compound  space group  system  method  remark  result
Ba2AlS4  P-1, no. 2  (100) surface, S-terminated, with AlS beneath, from the bulk band edges  hybrid DFT (HSE06)  -  surface electron affinity 2.36 eV
gallium/gallium phosphide (110)  -  -  DFT (r2SCAN)  -  interface energy 0.82 J m⁻²
Sr2ZnIrO6  I4/m, no. 87  -  DFT (r2SCAN)  -  Pugh's ductility index (B/G) 3.67; speed of sound (longitudinal) 5.36 km s⁻¹; transverse speed of sound 2.40 km s⁻¹; v_m 2.70 km s⁻¹; Debye temperature 348 K; minimal lattice thermal conductivity (k_min) 1.1 W/(m K)
SrCu7O12  Im-3, no. 204  -  DFT (r2SCAN)  -  modulus of rigidity 77.8 GPa; tensile modulus 206 GPa; Poisson's ratio ν 0.32; theoretical density 6.29 g/cm³; bulk modulus B 193 GPa; universal anisotropic index 0.00
TiCo4Ga3  I4/mmm, no. 139  -  DFT (r2SCAN)  -  d ln M/d ln V 2.16; bulk modulus B 177 GPa
SrMg2InGe  I4mm, no. 107  -  hybrid DFT (HSE06)  -  DOS near E_F (about ±0.2 eV) 0.208 states/eV per atom
Sr2MnRh3As4  P-4m2, no. 115  -  DFT (r2SCAN)  -  occupation n_3d per Mn atom 5.6; occupied Mn 3d band center relative to the Fermi level -3.24 eV; occupation n_4d per Rh atom 8.5; occupied Rh 4d band center relative to the Fermi level -2.60 eV; occupation n_4s per As atom 1.7; occupied As 4s band center relative to the Fermi level -11.58 eV
brownmillerite Sr2In2O5  Ima2  -1.5% uniaxial strain along [010], other dimensions held  hybrid DFT (HSE06)  -  average distance from each atom to its closest neighbor 2.152 Å; shortest In nearest-neighbour distance 2.017 Å; distance from In to its farthest first-shell neighbor 2.262 Å
Ag3SnTe3  R-3, no. 148  (0001) surface  DFT (r2SCAN)  -  E_surf 0.25 J m⁻²
MgFeV2O7  Cc, no. 9  temperature: 300  Boltzmann equation in r2SCAN+U  -  mean phonon Γ/ω at 300 K (r2SCAN+U BTE) 3.38 %; off-diagonal share of the phonon thermal conductivity at 300 K in an r2SCAN+U BTE calculation 24.19 %
Rh2O3(II)-type Al2O3  -  oxygen vacancy (VO), Wyckoff 4c, x = 0, y = 0.95, z = 0.25  r2SCAN with HSE06 band edges  further charges may be stable  number of unpaired electrons in the +2 charge state 0.00; number of unpaired electrons in the +1 charge state 1; number of unpaired electrons in the 0 charge state 0.00
Sr3MnN3  P63/m, no. 176  (10-11) surface, Sr-terminated, with SrN beneath  DFT (r2SCAN)  -  work function φ 2.51 eV